Formula  Symmetry  Theory  Result
C12H20N2OSi  No. 4  r2SCAN+rVV10  electrons per atom (filled shells, C 2p) 3.0; band centre from the valence band top (filled shells, C 2p) -4.33 eV; electrons per atom (filled shells, O 2p) 4.8; band centre from the valence band top (filled shells, O 2p) -3.58 eV
O12 P3 Ta1 V1  No. 161  r2SCAN+U  electrons per atom (filled shells, O 2p) 5.0; band centre from the valence band top (filled shells, O 2p) -4.15 eV